First-principles data

GGA-PBE run on Ga7AuFe2Mg2 in C2/c finished: conventional cell volume = 842.9 Å³, number of atoms in the cell = 48
GGA-PBEsol run on ZrV2N3 in P4/nmm finished: unit-cell volume (Z = 2) = 117.7 Å³
r²SCAN run on Gd2Ba7O10 in R-3m finished: cell volume (hexagonal axes) = 1097 Å³, number of formula units Z = 3, volume per atom = 19.24 Å³
GGA-PBEsol run on Tl2TiF6 in P-3m1 finished: conventional cell volume (Z = 1) = 142.7 Å³
r2SCAN+rVV10 run on C5H11NO5S in P-1 finished: volume of the conventional unit cell (46 atoms) = 386.4 Å³
GGA-PBE run on CrBeB in P-62m finished: conventional cell volume (Z = 3) = 71.91 Å³
r²SCAN run on Ir5Y in P6/mmm finished: cell volume V (6 atoms) = 103.1 Å³, volume per atom = 17.18 Å³
PW91 run on KO4Cl in I41/a finished: unit cell volume = 370.9 Å³, number of atoms in the cell = 24